DFT results

Compound; Symmetry; Method; Result
CaPtSn; P4/nmm; SevenNet-l3i5 (machine-learned potential); "volume of the unit cell 152.4 Å³; number of formula units Z 2"
CdCl2-type nickel chloride; R-3m; DFT-LDA; "volume of the unit cell (hexagonal axes) 160.5 Å³; number of formula units Z 3; volume per atom 17.83 Å³"
dolomite calcium magnesium carbonate; R-3; rev-vdW-DF2; volume of the unit cell (hexagonal axes, Z = 3) 321.9 Å³
MoTa2NbC4; Pmmm; PET-OMAD-S (machine-learned potential); volume of the unit cell (8 atoms) 86.20 Å³
Ta2Nb4Mo3W3; I4/mmm; r2SCAN+SOC; volume of the unit cell (Z = 2) 401.5 Å³
thorium oxytelluride; P4/nmm; DFT (PBE); volume of the unit cell (6 atoms) 132.1 Å³
Ta2RuAu; P4/mmm; r2SCAN meta-GGA; volume of the unit cell (20 atoms) 334.4 Å³
TiNiCu2; P4/nmm; optPBE-vdW; "volume of the unit cell 103.8 Å³; number of atoms in the cell 8"
orthorhombic La4310; Cmce; r2SCANh; "volume of the unit cell (68 atoms) 825.5 Å³; volume per atom 12.14 Å³"
Ti2VCu3; P3m1; r2SCAN meta-GGA; "volume of the unit cell 81.33 Å³; number of atoms in the cell 6"
Zr2NTe2; P-3m1; vdW-DF-cx; volume of the unit cell (5 atoms) 103.9 Å³
SrZrO3; Pnma; optB86b-vdW; "volume of the unit cell 277.6 Å³; number of formula units Z 4; volume per atom 13.88 Å³"
SbB7N8; Amm2; GFN1-xTB (tight binding); volume of the unit cell (Z = 2) 331.7 Å³
orthorhombic yttrium manganite; Pnma; SevenNet-0 (machine-learned potential); "volume of the unit cell (Z = 4) 236.0 Å³; volume per atom 11.80 Å³"
CsYBr3; P6_3/mmc; r2SCAN+rVV10; "volume of the unit cell 712.0 Å³; number of atoms in the cell 20"
C2N4O4S3; C2/c; MACE-MPA-0+D3(BJ) (machine-learned potential); "volume of the unit cell (Z = 4) 821.5 Å³; volume per atom 15.80 Å³"
Cu2ZnVS4; I-42m; r2SCAN meta-GGA; "volume of the unit cell 294.9 Å³; number of atoms in the cell 16"
CsN3; R-3m; HSEsol; volume of the unit cell (hexagonal axes, Z = 3) 321.7 Å³
33R-silicon carbide; R3m; SG4; volume of the unit cell (hexagonal axes, Z = 33) 677.0 Å³
MnSn4; Im-3m; r2SCAN meta-GGA; volume of the unit cell (Z = 2) 259.0 Å³
AgHgI2; P3m1; r2SCAN meta-GGA; "volume of the unit cell 160.1 Å³; number of atoms in the cell 4; volume per atom 40.03 Å³"
ZrTaSi; I4/mmm; r2SCAN meta-GGA; "volume of the unit cell 217.7 Å³; number of formula units Z 4; volume per atom 18.15 Å³"
Gd2LuFeO6; Cmc2_1; r2SCAN meta-GGA; "volume of the unit cell 536.4 Å³; number of atoms in the cell 40"
Ni3PtZn4; Pmmm; r2SCAN meta-GGA; "volume of the unit cell 98.08 Å³; number of formula units Z 1"